Calculated properties

Q: What does r2SCAN meta-GGA give for tetragonal AgGaSe$_2$ [P$\bar{4}$m2, No. 115]?
A: The unit-cell volume is 99.26 Å³ and the number of formula units Z is 1.

Q: What does r2SCAN meta-GGA give for orthorhombic CaSi$_2$S$_5$ [Cmce, No. 64]?
A: The unit-cell volume (64 atoms) is 1592 Å³.

Task: estimate the DFT (PBEsol) result for tetragonal NbSe$_2$ [P4$_2$/mnm, No. 136].
Answer: unit-cell volume 136.3 Å³ and number of atoms in the cell 6

Task: estimate the r2SCAN meta-GGA result for orthorhombic Hf$_3$Co$_2$Si$_3$ [Cmcm, No. 63].
Answer: unit-cell volume (Z = 4) 480.3 Å³ and volume per atom 15.01 Å³

Q: What does r2SCAN meta-GGA give for B2 TaRu [Pm$\bar{3}$m, No. 221]?
A: The unit-cell volume (Z = 1) is 31.51 Å³.

Task: estimate the DFT (PBEsol) result for orthorhombic Ag$_2$AsS$_3$ [Imm2, No. 44].
Answer: unit-cell volume 258.2 Å³ and number of atoms in the cell 12

Q: What does r2SCAN meta-GGA give for rhombohedral Rb$_2$Sn$_2$O$_3$ [R$\bar{3}$m, No. 166]?
A: The unit-cell volume (hexagonal axes, 21 atoms) is 489.7 Å³.

Q: What does MACE-MPA-0 (a learned potential that was trained on PBE), at its own relaxed structure and not DFT's give for rutile PbO$_2$?
A: The unit-cell volume is 89.22 Å³, the number of atoms in the cell is 6 and the volume per atom is 14.87 Å³.

Task: estimate the DFT (PBEsol) result for trigonal YbIn$_2$Sb$_2$ [P$\bar{3}$m1, No. 164].
Answer: unit-cell volume 149.5 Å³ and number of formula units Z 1

Task: estimate the PBE+U result for monoclinic KNiFeF$_6$ [C2/c, No. 15].
Answer: unit-cell volume (Z = 4) 561.2 Å³ and volume per atom 15.59 Å³

Task: estimate the MACE-MPA-0 (machine-learned potential) result for tetragonal RuAl$_2$ [I4/mmm, No. 139].
Answer: unit-cell volume 82.72 Å³ and number of formula units Z 2

Task: estimate the MACE-MPA-0 (machine-learned potential) result for cubic La$_2$ZnSi [Fm$\bar{3}$m, No. 225].
Answer: unit-cell volume (16 atoms) 410.4 Å³

Q: What does r2SCAN meta-GGA give for rock-salt VN [Fm-3m]?
A: The unit-cell volume is 71.36 Å³ and the number of formula units Z is 4.

Q: What does r2SCAN+U give for tetragonal CaLuFeO$_4$ [P4/nmm, No. 129]?
A: The unit-cell volume (14 atoms) is 169.0 Å³.

Q: What does PET-OMAD-S (machine-learned potential) give for rhombohedral ordered SnS$_{0.5}$Se$_{0.5}$ [R$\bar{3}$m, No. 166]?
A: The unit-cell volume (hexagonal axes) is 299.1 Å³, the number of atoms in the cell is 12 and the volume per atom is 24.92 Å³.

Task: estimate the PET-OMat-S (machine-learned potential) result for tetragonal Fe$_2$CoAl$_4$ [I4/mmm, No. 139].
Answer: unit-cell volume (14 atoms) 182.9 Å³

Q: What does DFT (PBEsol) give for tetragonal ZrIrSi$_3$ [I4mm, No. 107]?
A: The unit-cell volume (10 atoms) is 158.6 Å³ and the volume per atom is 15.86 Å³.

Q: What does r2SCAN meta-GGA give for Ga2In2AsSb3 [Pm]?
A: The unit-cell volume is 242.9 Å³ and the number of formula units Z is 1.

Task: estimate the vdW-DF-cx result for trigonal PoAsBr [P3m1, No. 156].
Answer: unit-cell volume (3 atoms) 86.51 Å³

Task: estimate the SCAN+rVV10 result for orthorhombic ordered Hf$_3$Te$_{0.5}$Se$_{1.5}$ [Amm2, No. 38].
Answer: unit-cell volume 440.1 Å³ and number of atoms in the cell 20

Q: What does DFT (PBEsol) give for Tl4PtNiH4 [P4/mmm]?
A: The unit-cell volume is 157.9 Å³, the number of formula units Z is 1 and the volume per atom is 15.79 Å³.

Task: estimate the SevenNet-l3i5 (machine-learned potential) result for TaMo2SiC4 [P3m1] (remark: doubtful: it relaxed to a cell whose proportions differ from the given one's by over 8%).
Answer: unit-cell volume 99.05 Å³ and number of formula units Z 1

Task: estimate the HSE06 hybrid DFT result for trigonal V$_2$TiSiC$_4$ [P3m1, No. 156].
Answer: unit-cell volume (Z = 1) 90.73 Å³

Task: estimate the HSE06 hybrid DFT result for Cs3(NO2)2(N3) [Imm2].
Answer: unit-cell volume (24 atoms) 635.5 Å³

Q: What does PW91 give for orthorhombic K$_2$TaNbO$_6$ [Imm2, No. 44]?
A: The unit-cell volume is 267.0 Å³, the number of formula units Z is 2 and the volume per atom is 13.35 Å³.

Q: What does r2SCAN+rVV10 give for L12 InPt$_3$?
A: The unit-cell volume (Z = 1) is 64.37 Å³ and the volume per atom is 16.09 Å³.

Task: estimate the r2SCAN meta-GGA result for CsRb2In6 [Imma].
Answer: unit-cell volume 1257 Å³ and number of formula units Z 4

Q: What does r2SCAN meta-GGA give for cubic Ti$_4$ON$_3$ [Pm$\bar{3}$m, No. 221]?
A: The unit-cell volume (Z = 1) is 76.08 Å³ and the volume per atom is 9.510 Å³.

Task: estimate the BEEF-vdW result for monoclinic Hg$_3$Pb$_2$S$_2$Te$_3$ [Cm, No. 8].
Answer: unit-cell volume 721.1 Å³ and number of atoms in the cell 20

Task: estimate the r2SCAN+SOC result for tetragonal Ti$_2$MoAu [P4/mmm, No. 123].
Answer: unit-cell volume 64.74 Å³ and number of atoms in the cell 4

Task: estimate the r2SCAN meta-GGA result for rhombohedral PdHgIn$_4$ [R$\bar{3}$m, No. 166].
Answer: unit-cell volume (hexagonal axes) 438.1 Å³ and number of atoms in the cell 18

Q: What does HSEsol give for tetragonal Mg$_8$Cd$_7$Zn$_{16}$SnTe$_{32}$ [P$\bar{4}$2m, No. 111]?
A: The unit-cell volume (64 atoms) is 1979 Å³ and the volume per atom is 30.92 Å³.